Within DFT (r2SCAN), Pd4RhBa2Sb3 (P-4m2) is found to have a magnetization M of 0.11 Bohr magnetons per atom.

Within DFT (r2SCAN), PtNi7As2 (I4/mmm) is found to have a magnetization M of 0.00 Bohr magnetons per atom.

Within DFT (r2SCAN), α-Cr2SrO4 is found to have a magnetization M of 0.00 Bohr magnetons per atom.

Within DFT (r2SCAN), Al3Co4Ti2 (P-3m1) is found to have a magnetization M of 0.46 Bohr magnetons per atom.

Within r2SCAN+U+rVV10, KBiMnCl6 (P-31c) is found to have a magnetization M of 0.56 Bohr magnetons per atom.

Within DFT (r2SCAN), UAg2K2S4 (C2/m) is found to have a magnetization M of 0.22 Bohr magnetons per atom.

Cu6PdNi2 (P-6m2) was studied in DFT (r2SCAN), where its magnetization M equals 0.08 Bohr magnetons per atom.

Within r2SCAN+rVV10, TaFe3Se5 (P-1) (remark: the magnetic order is undecided) is found to have a magnetization M of 0.28 Bohr magnetons per atom.

PtCoMnMg (P-42m) (-1% biaxial strain parallel to (100)) was studied in DFT (r2SCAN), where its magnetization M equals 1.30 Bohr magnetons per atom.

Ba2Y2Bi3 (R-3m) was studied in r2SCAN+rVV10 (remark: the magnetic order is undecided), where its magnetization M equals 0.14 Bohr magnetons per atom.

NbTiSr2O6 (C2/m) was studied in r2SCAN+U, where its magnetization M equals 0.05 Bohr magnetons per atom.

Within DFT (r2SCAN), HfEuSi2O7 (C2) is found to have a magnetization M of 0.64 Bohr magnetons per atom.

Within DFT (r2SCAN), NiMnP (Pnma) is found to have a magnetization M of 0.00 Bohr magnetons per atom.

Within DFT (r2SCAN), Fe5ZrB2 (Immm) is found to have a magnetization M of 1.36 Bohr magnetons per atom.

Within DFT (r2SCAN), Mn3Mo3Si2 (R32) is found to have a magnetization M of 0.00 Bohr magnetons per atom.

Within DFT (r2SCAN), Al2MnTi8 (Immm) is found to have a magnetization M of 0.00 Bohr magnetons per atom.

AcAuSn (F-43m) was studied in DFT (r2SCAN), where its magnetization M equals 0.00 Bohr magnetons per atom.

tetragonal Mo5Si3 (I4/mcm) was studied in optB86b-vdW, where its magnetization M equals 0.00 Bohr magnetons per atom.

ZnCo3Y4 (Pmm2) (+1% biaxial strain parallel to (010)) was studied in DFT (r2SCAN) (remark: doubtful: it relaxed to a cell whose proportions differ from the given one's by over 8%), where its magnetization M equals 0.22 Bohr magnetons per atom.

Sr2FeScAsO3 (P4/nmm) was studied in DFT (r2SCAN), where its magnetization M equals 0.00 Bohr magnetons per atom.

AlSbSiO6 (Pna21) was studied in r2SCAN+rVV10, where its magnetization M equals 0.00 Bohr magnetons per atom.

Mo3Ba2O8 (C2/m) was studied in DFT (PBEsol), where its magnetization M equals 0.45 Bohr magnetons per atom.

Within DFT (r2SCAN), Sn8Be16TcGe7As32 (P-4) (remark: the magnetic order is undecided) is found to have a magnetization M of 0.02 Bohr magnetons per atom.

Within DFT (r2SCAN), Fe6HfGe6 (Immm) is found to have a magnetization M of 0.00 Bohr magnetons per atom.

Within DFT (r2SCAN), Cu3Ru3Ti4 (Pm) is found to have a magnetization M of 0.01 Bohr magnetons per atom.

Y8Ge5Te (I-4) was studied in DFT (r2SCAN), where its magnetization M equals 0.14 Bohr magnetons per atom.

Within r2SCAN+U, AgCrVO3F3 (P212121) is found to have a magnetization M of 0.00 Bohr magnetons per atom.

D03-ordered AlFe3 (+2% (001) biaxial strain, out-of-plane dimension fixed) was studied in DFT (r2SCAN), where its magnetization M equals 1.91 Bohr magnetons per atom. When unstrained AlFe3 (Fm-3m) is measured, the saturation moment per atom is 1.3 μB.

Al4EuBaO8 (Imm2) was studied in DFT (r2SCAN), where its magnetization M equals 0.50 Bohr magnetons per atom.

NiCoLaAs2 (I-4m2) was studied in hybrid DFT (HSE06), where its magnetization M equals 0.38 Bohr magnetons per atom.

Within r2SCAN+rVV10, FeB-type TiSi (Pnma) is found to have a magnetization M of 0.00 Bohr magnetons per atom.

Co3RhPt4 (Pmma) was studied in DFT (r2SCAN), where its magnetization M equals 1.08 Bohr magnetons per atom.